SevenNet-0 (machine-learned potential) run on TiMoIr2Co4 (space group Amm2) finished: volume of the unit cell (Z = 2) = 203.8 Å³
GGA-PBEsol run on MgGaNO (space group Pca21) finished: cell volume V (Z = 4) = 188.3 Å³
r²SCAN run on Na3Sr2TaO6 (space group C2/m) finished: volume of the unit cell (Z = 2) = 342.5 Å³
GGA-PBE run on spinel Sn3N4 (space group Fd-3m) finished: volume of the unit cell (Z = 8) = 786.0 Å³